Q: What does r2SCAN meta-GGA give for barium tetrapolyphosphate (Ba$_3$P$_4$O$_{13}$) (P-1, no. 2) (temp. 300 K)?
A: The lattice thermal conductivity at a crystallite size of 100 nm is 0.68 W/mK and the C$_V$/V is 1.84 MJ/(m³ K).

Q: What does r2SCAN meta-GGA give for K$_2$LiVO$_4$ (C2/m, no. 12) (temp. 300 K)?
A: The lattice thermal conductivity at a crystallite size of 100 nm is 1.1 W/mK and the C$_V$/V is 2.16 MJ/(m³ K).